Q: What does r2SCAN+rVV10 give for Y3BiO6 (R-3)?
A: The total magnetic moment is 0.00 μB per formula unit.

Q: What does r2SCAN+rVV10 give for Ag3CdIn4 (R-3m)?
A: The net magnetic moment is 0.00 μB per formula unit.

Task: estimate the r2SCAN result for monoclinic CoBeB (Cc, #9).
Answer: total magnetic moment per formula unit 0.00 μB

Q: What does r2SCAN+U give for trigonal SrMn₂F₆ (P3̄1m, #162) (remark: the magnetic order is undecided)?
A: The total spin moment is 10.00 μB per formula unit.

Task: estimate the r2SCAN+U result for monoclinic VSi₂O₆ (C2/c, #15).
Answer: total magnetic moment per formula unit 1.00 μB

Q: What does r2SCAN give for tetragonal BaSnN₂ (I4̄2d, #122)?
A: The magnetic moment is 0.00 μB/formula unit.

Task: estimate the HSE06 result for AlBO3 (P6322).
Answer: total spin moment per formula unit 0.00 μB

Task: estimate the HSE06 result for trigonal Ni₄Co₈PdPt₃ (P3m1, #156) (remark: another spin order may be lower).
Answer: net moment 20.86 μB/formula unit

Q: What does optB88-vdW+U give for rhombohedral MnCoC₂O₆ (R3̄, #148) (remark: another spin order may be lower)?
A: The magnetic moment per formula unit is 2.0 μB.

Task: estimate the r2SCAN result for monoclinic Cs₈Hg₇MnH₈F₄₈ (Cm, #8) (remark: the magnetic order is undecided).
Answer: magnetic moment 2.99 μB/formula unit

Task: estimate the r2SCAN result for cubic CoNiSi (F4̄3m, #216) (remark: another spin order may be lower).
Answer: net magnetic moment 1.92 μB per formula unit

Task: estimate the r2SCAN+rVV10 result for trigonal zinc tetracyanidoborate (P3̄m1, #164).
Answer: magnetic moment 0.00 μB per formula unit

Task: estimate the HSE06 result for trigonal Ca₂MnS₃ (P3̄m1, #164) (remark: not the ground state).
Answer: net moment 5.00 μB per formula unit

Task: estimate the r2SCAN+rVV10 result for cubic Mg₃HgS₄ (P4̄3m, #215).
Answer: net magnetic moment per formula unit 0.00 μB

Q: What does HSE12s give for cubic Co₂RuSn (Fm3̄m, #225)?
A: The net magnetic moment is 6.15 μB/formula unit.

Task: estimate the r2SCAN result for monoclinic Li₂FeTiO₄ (Cm, #8).
Answer: total magnetic moment 0.00 μB/formula unit

Task: estimate the r2SCAN result for orthorhombic Sc₅TiIn₆ (Immm, #71) (remark: doubtful; other calculations of this phase find no net moment).
Answer: net magnetic moment per formula unit 3.83 μB

Task: estimate the r2SCAN+rVV10 result for Cs4CaCdSe4 (Pban).
Answer: magnetic moment 0.00 μB per formula unit

Task: estimate the PBEsol+SOC result for tetragonal Nb₅Fe (P4/mmm, #123).
Answer: magnetic moment per formula unit 0.49 μB

Q: What does PBE give for tetragonal Ag₂CuTaSe₄ (P4̄2m, #111)?
A: The total magnetic moment is 0.00 μB per formula unit.

Task: estimate the PBEsol result for tetragonal VMn₂Zn (P4/mmm, #123) (remark: doubtful; other calculations of this phase find no net moment).
Answer: magnetic moment 2.79 μB per formula unit

Task: estimate the r2SCAN+rVV10 result for cubic calcium indium oxide (Fd3̄m, #227).
Answer: magnetic moment 0.00 μB/formula unit

Q: What does r2SCAN give for MnTi5Se10 (P-1)?
A: The magnetic moment per formula unit is 0.00 μB.

Q: What does r2SCAN give for LiMnOs3 (P2/c)?
A: The total magnetic moment per formula unit is 0.00 μB.

Task: estimate the r2SCAN result for rhombohedral Ti₂Ni₂Be₁₅ (R3̄m, #166).
Answer: total magnetic moment 0.00 μB per formula unit

Q: What does r2SCAN give for tetragonal dizinc stannate (P4₁22, #91)?
A: The magnetic moment per formula unit is 0.00 μB.

Q: What does revPBE give for orthorhombic iron disilicide?
A: The total magnetic moment is 0.00 μB/formula unit.

Task: estimate the r2SCAN+rVV10 result for Ca2TeI2 (P-3m1).
Answer: total magnetic moment 0.00 μB/formula unit

Task: estimate the r2SCAN result for monoclinic SrY₃Sc₄S₈ (P2/m, #10).
Answer: magnetic moment per formula unit 0.00 μB

Task: estimate the r2SCAN result for cubic Laves phase ScCo₂.
Answer: magnetic moment 2.16 μB per formula unit

Task: estimate the r2SCAN result for rhombohedral Am₆MoO₁₂ (R3̄, #148).
Answer: magnetic moment 36.00 μB per formula unit

Q: What does HSE06 give for orthorhombic Fe₃InSnPb (Amm2, #38) (remark: another spin order may be lower)?
A: The magnetic moment is 8.40 μB/formula unit.